Simulation summary

DFT (r2SCAN) gives BaZnGa3 (I4mm) a reflectivity at 450 nm of 54 %, a reflectivity at 550 nm of 55 %, a reflectivity at 633 nm of 59 % and a reflectivity at 650 nm of 59 %.
DFT (r2SCAN) predicts that a (010)-oriented surface of CsHSi2O5 (Pnma, #62) (a half-occupied layer of O termination above a half-occupied layer of H, a half-occupied layer of O, Si, CsO, Si, 2 O, H, 2 O and Si, from the bulk band edges) has a surface ionization energy of 6.79 eV.
r²SCAN + spin-orbit coupling predicts that Mn3Ni (P63/mmc) has a spin magnetization μ₀M of 0.79 T.
DFT (r2SCAN) predicts that Pd5Pt6In (Immm, #71) has a mean Pd Bader volume of 14.3 Å^3, a mean Pt Bader volume of 16.8 Å^3 and a mean In Bader volume of 12.9 Å^3.
DFT (r2SCAN) gives the (11-20) surface of In4GaAsSb4 (R3m) (4.5 Å film) a surface electron affinity χ of 3.71 eV.
DFT (r2SCAN) predicts that TiAl3-type VPt3 has an atomization energy per atom of 5.95 eV/atom.
DFT (r2SCAN) gives La2Rh3ZnGe4 (P-4m2) a number of 3d electrons per zinc atom in filled states of 9.9, a normalized first moment of the occupied Zn 3d projected density of states about E_F of -7.52 eV, a number of 4s electrons per germanium atom in filled states of 1.4, a normalized first moment of the occupied Ge 4s projected density of states about E_F of -8.93 eV, a number of 4p electrons per germanium atom in filled states of 2.9 and a normalized first moment of the occupied Ge 4p projected density of states about E_F of -3.16 eV.
r²SCAN+rVV10 with HSE06 band edges predicts that the NdCd(100)/hexagonal GaN(11-20) interface (remark: this method failed a lab check: a barrier's change between two metals on one substrate; 4f levels left out) has an n-type barrier height of 1.41 eV and a p-type barrier height of 1.79 eV.
r²SCAN+rVV10 shifted to the HSE06 gap gives BiCdInS4 (Imma, #74) a static index of refraction (electronic only) of 2.74, an electronic dielectric constant of 7.51, an index of refraction at 589 nm of 3.00, a Δn(λ → ∞) of 0.028, a birefringence Δn at 589 nm of 0.048 and a direct absorption onset at α = 1 μm⁻¹ of 2.55 eV.
DFT (r2SCAN) predicts that Hf2TiO6 (P2_1/c, #14) has an enthalpy of formation of -3.62 eV/atom.
DFT (r2SCAN) gives a (011)-oriented surface of Cu4ZnAl (Amm2, #38) a surface energy σ of 1.55 J m-2.
r²SCAN+rVV10 predicts that CaMg2Bi2 (P-3m1, #164) has an average electron effective mass of 0.31 m_0.
DFT (r2SCAN) predicts that Cs2Pa3PuO12 (R-3m, #166) has a principal EFG component V_zz at the Cs site of 0.73 ×10²¹ V/m², an electric field gradient asymmetry η at the cesium nucleus of 0.00, a magnitude of C_Q(Cs) of 0.061 MHz and a maximum cesium nuclear quadrupole resonance (NQR) frequency of 0.013 MHz.
WC gives Zn4O3S (I-42m, #121) (remark: doubtful: it includes the strain energy of another functional's geometry) an enthalpy of formation of -1.25 eV/atom.
evGW@r²SCAN predicts that Li2ZnGeS4 (C2, #5) has a calculated energy gap of 5.06 eV. In experiments on Li2ZnGeS4 (β, monoclinic, Pc), the band gap is 3.49 eV.
DFT (r2SCAN) predicts that SrIn5Al (P4/mmm, #123) has a reflectivity at 450 nm of 68 %, a reflectivity at 550 nm of 73 %, a reflectivity at 633 nm of 78 % and a reflectivity at 650 nm of 78 %.
DFT (r2SCAN) gives a (110)-oriented surface of Sr6NbO8 (Fm-3m, #225) (a half-occupied layer of Sr termination above 2 O) an outward relaxation of surface Sr atoms relative to the slab center of -0.14 Å.
DFT (r2SCAN) gives Ba3PbW2O6F8 (P1, #1) (keeping the Ba3CaW2O6F8 lattice) (remark: doubtful) an average electron effective mass of 2.30 m_0.
DFT (r2SCAN) predicts that Cu5AgZn6 (Cmmm, #65) has a L* value of 82, an a* (CIELAB colour) of 11, a CIELAB yellow-blue coordinate b* of 5 and a chroma (C*_ab) of 12.
DFT (r2SCAN) predicts that Zn5Se4S (R3m) (at 300 K) has a frequency at which the normalised accumulated lattice thermal conductivity for 100 nm crystallites reaches 50% of 62 cm^-1 and a frequency at which the normalised accumulated lattice thermal conductivity for 100 nm crystallites reaches 90% of 121 cm^-1.
DFT (r2SCAN) predicts that Pd3Sn2S2 (I2_13, #199) has a L* value of 72, an a* (CIELAB colour) of 6, a CIELAB yellow-blue coordinate b* of 0.00 and a chroma (C*_ab) of 6.
PET-OMAD-S (machine-learned potential) gives In3Al4P3As4 (R3m, #160) a minimum optical phonon frequency ω_min at the Γ point (imaginary modes negative) of 29.89 cm^-1, a mean κ_lat (T = 300 K) of 14.99 W m-1 K-1, a κ_L (⊥ c, 300 K) of 17.71 W m-1 K-1, a lattice thermal conductivity in the c direction at 300 K of 9.555 W m-1 K-1 and a lattice thermal conductivity (κ_xx + κ_yy + κ_zz)/3 at 300 K with one isotope per element of 15.01 W m-1 K-1.
DFT (r2SCAN) gives CsPuTeO6 (Imma, #74) a high-frequency edge of the phonon DOS of 796 cm^-1, an average phonon frequency of 313 cm^-1, a Debye temp. (from avg. phonon frequency) of 601 K, a largest gap in the phonon spectrum of 0 cm^-1, an E_ZPE of 58.3 meV per atom and a specific isochoric heat capacity c_v at T = 298 K of 0.298 J g⁻¹ K⁻¹.
DFT (r2SCAN) gives RbMgH3 (R-3m, #166) a calculated E_g (direct) of 4.01 eV.
DFT (r2SCAN) predicts that a (110)-oriented surface of YTi2Co3 (P4/mmm, #123) (10.5 Å slab) has a calculated energy gap of 0.00 eV.
DFT (r2SCAN) gives Sr2Cu2TeO6Br2 (P21/c) a K_0 of 56 GPa.
DFT (r2SCAN) predicts that Tb(OH)2Cl (P2_1/m, #11) has an elastic modulus c11 of 103 GPa, an elastic modulus c12 of 48.0 GPa, an elastic modulus c13 of 14.3 GPa, an elastic modulus c22 of 155 GPa, an elastic modulus c23 of 44.4 GPa and an elastic modulus c33 of 87.7 GPa.
DFT (r2SCAN) predicts that Ca2FePdN (P4/mmm) has a worst-axis resistivity scaling figure of merit ρ_0 × λ of 75.2 ×10⁻¹⁶ Ω m².
HSE12 predicts that Ta2Nb2S7Se (P3m1) has a calculated energy gap of 0.00 eV.
MACE-MPA-0 (machine-learned potential) gives Rb2TiWN4 (I-4) an enthalpy of formation of -0.83 eV/atom.
r²SCAN+rVV10 gives amorphous Si56Ge24Mg20 oxide (remark: a learned potential made the glass) a harmonic specific heat at 100 K of 0.252 J g⁻¹ K⁻¹, a harmonic specific heat at 150 K of 0.391 J g⁻¹ K⁻¹, a harmonic specific heat at 200 K of 0.503 J g⁻¹ K⁻¹, a harmonic specific heat at 250 K of 0.595 J g⁻¹ K⁻¹, a harmonic specific heat at 300 K of 0.670 J g⁻¹ K⁻¹ and a harmonic specific heat at 400 K of 0.780 J g⁻¹ K⁻¹.
DFT (r2SCAN) predicts that Sc3Zr2Zn (P4/mmm, #123) has an elastic modulus c11 of 126 GPa, an elastic modulus c12 of 36.0 GPa, an elastic modulus c13 of 54.9 GPa, an elastic modulus c33 of 102 GPa, an elastic modulus c44 of 53.2 GPa and an elastic modulus c66 of 34.7 GPa.